Computed values

We ran DFT (r2SCAN) on AlSr<sub>2</sub>BaO<sub>4</sub>F (space group I4/mcm) and found that its total spin moment is 0.00 μB per formula unit.
When NaLi4AuO4 (space group C2/m) is calculated with r2SCAN+rVV10, the total spin moment is 0.00 μB per formula unit.
We ran hybrid DFT (HSE06) on TlInPO<sub>5</sub>H (space group Pna2<sub>1</sub>) and found that its total spin moment is 0.00 μB per formula unit.
We ran DFT (r2SCAN) on Al<sub>4</sub>CaO<sub>7</sub> (space group Cmcm) and found that its total spin moment is 0.00 μB per formula unit.
We ran hybrid DFT (HSE06) on Fe<sub>2</sub>Si (space group P-3m1) (remark: doubtful: the cells may be in different spin or electronic states, so their differences needn't come from the stated change; other calculations of this phase find no net moment) and found that its total spin moment is 4.93 μB per formula unit.
We ran DFT-LDA on IrFeNb<sub>2</sub> (space group P4/mmm) (remark: doubtful; another spin order may be lower) and found that its total spin moment is 0.94 μB per formula unit.
We ran DFT (r2SCAN) on Os<sub>3</sub>CaBa<sub>2</sub>O<sub>12</sub> (space group C2) and found that its total spin moment is 0.00 μB per formula unit.
When Zr5Hg4C4 (space group P-3m1) is calculated with DFT (r2SCAN), the total spin moment is 0.00 μB per formula unit.
We ran DFT (PBEsol) on Pb<sub>2</sub>Cs<sub>3</sub>F<sub>11</sub> (space group I4/mmm) and found that its total spin moment is 0.00 μB per formula unit.
When MgZnBr4 (space group Cmcm) is calculated with DFT (r2SCAN), the total spin moment is 0.00 μB per formula unit.
We ran DFT (r2SCAN) on Zn<sub>11</sub>Zr (space group Pm-3m) and found that its total spin moment is 0.00 μB per formula unit.
When V3Rh2Ir (space group Ima2) is calculated with DFT (r2SCAN), the total spin moment is 0.86 μB per formula unit.
We ran r2SCAN+rVV10 on PuCuKSe<sub>3</sub> (space group Cmcm) and found that its total spin moment is 0.00 μB per formula unit.
We ran DFT (PBE) on Cr2MoO9 (space group Cmmm) and found that its total spin moment is 0.30 μB per formula unit.
When RuCaSi<sub>2</sub> (space group P2<sub>1</sub>/m) is calculated with DFT (r2SCAN), the total spin moment is 0.00 μB per formula unit.
When Au<sub>3</sub>MnMg<sub>2</sub>Sb<sub>3</sub> (space group P2<sub>1</sub>/c) is calculated with DFT (r2SCAN), the total spin moment is 0.00 μB per formula unit.